DFT results

AlMoO4F (C2/c), (10-2) surface plane by DFT (r2SCAN) (remark: perhaps lowered by a distortion) -> surface energy γ 0.59 J m⁻²
GaAl3Sb4 (P-43m) by r²SCAN and r²SCAN+rVV10 (remark: signs depend on the cell's orientation) -> linear electrooptic coefficient r41 (ionic term) 0.70 pm/V
GdY7O12 (I212121) by DFT (r2SCAN) -> elastic constant C11 220 GPa, elastic constant C12 112 GPa, elastic constant C13 112 GPa, elastic constant C22 220 GPa, elastic constant C23 112 GPa, elastic constant C33 221 GPa
La2MnZrS6 (P21/c) by DFT (r2SCAN) -> convex hull distance ΔE_hull 15 meV per atom, E_coh 5.50 eV per atom, theoretical density 4.51 g/cc